Ti2Pd2In [P4/mbm, #127] by r2SCAN+SOC => unit cell volume 169.4 Å³, number of atoms in the cell 10
Zr8Co2FeNi [P422, #89] by EAM (force field) (remark: doubtful: it relaxed to a cell whose proportions differ from the given one's by over 8%) => unit cell volume 216.5 Å³, number of atoms in the cell 12
chalcopyrite CuGaS2 [I-42d, #122] by HSE => unit cell volume (Z = 4) 302.3 Å³
IrZnIn4 [I4/mcm, #140] by r²SCAN => unit cell volume (Z = 4) 499.2 Å³